## Sr3IrO6 (P21/c)
HSE results
calculated bandgap: 2.0 eV

## tetragonal Na6CeO5 (I4mm, No. 107)
HSE results
calculated bandgap: 4.1 eV